compound & symmetry & method & E_f [eV per atom] \\
\hline
Sc4TiPt5 & P4/mmm & DFT (r2SCAN) & -1.21 \\